{"compound": "Ge4Sn", "space_group": "R3m", "method": "HSE06", "unit-cell volume (hexagonal axes) [Å³]": 759.3, "number of atoms in the cell": 30}
{"compound": "BiOF", "space_group": "R-3m", "method": "PBEsol+D3(BJ)", "volume of the unit cell (hexagonal axes, Z = 6) [Å³]": 272.5}
{"compound": "MgO3Te", "space_group": "Pbca", "method": "r2SCAN+rVV10", "volume of the unit cell [Å³]": 569.6, "number of formula units Z": 8, "volume per atom [Å³]": 14.24}
{"compound": "Se2V", "space_group": "P-3m1", "method": "PBE+D3(BJ)", "remark": "not the ground state", "cell volume V [Å³]": 56.38, "number of formula units Z": 1}
{"compound": "CuMg2Sc3", "space_group": "P4/mmm", "method": "MACE-MPA-0 (machine-learned potential)", "unit-cell volume [Å³]": 128.9, "number of atoms in the cell": 6}
{"compound": "Al4IrSi2Sr", "space_group": "P4/mmm", "method": "r2SCAN", "volume of the unit cell (Z = 1) [Å³]": 147.9, "volume per atom [Å³]": 18.49}
{"compound": "ZrMnCoSn", "space_group": "F-43m", "method": "r2SCAN+rVV10", "unit cell volume (Z = 4) [Å³]": 239.8}
{"compound": "Ti2GeO6", "space_group": "I41/amd", "method": "HSEsol", "cell volume V [Å³]": 389.9, "number of atoms in the cell": 36}
{"compound": "NaCl-type SeSn", "method": "PET-OMat-S (machine-learned potential)", "volume of the conventional unit cell (8 atoms) [Å³]": 222.2}
{"compound": "B6MgV2", "space_group": "P6/mmm", "method": "r2SCAN", "volume of the unit cell [Å³]": 74.97, "number of formula units Z": 1}
{"compound": "Ba7O16PbSi4", "space_group": "Pm", "method": "MACE-MPA-0 (machine-learned potential)", "unit-cell volume (28 atoms) [Å³]": 462.2}
{"compound": "AlAu2Sc", "space_group": "Fm-3m", "method": "N12", "conventional cell volume [Å³]": 278.3, "number of atoms in the cell": 16, "volume per atom [Å³]": 17.40}
{"compound": "Cu2HfMnS4", "space_group": "Fmm2", "method": "SevenNet-0+D3(BJ) (machine-learned potential)", "unit cell volume (32 atoms) [Å³]": 619.5}
{"compound": "AlAs2B", "space_group": "R3m", "method": "PBEsol", "cell volume (hexagonal axes) [Å³]": 217.1, "number of atoms in the cell": 12}
{"compound": "Ir2NiSi6", "space_group": "Immm", "method": "PBE", "unit-cell volume (Z = 2) [Å³]": 267.3}
{"compound": "NOI", "space_group": "Pnma", "method": "r2SCAN+D4", "conventional cell volume (12 atoms) [Å³]": 321.4}